Crystal; Space group; Case; Theory; Remark; Mean distance from the doped site to its 3 nearest neighbours [Å]
Ge2ZrTiO6; R3m; Ga(Ge) (site 2 of 2), substituted fraction x = 1/6; hybrid DFT (HSE06); doubtful: two programs disagree under PBEsol; 1.934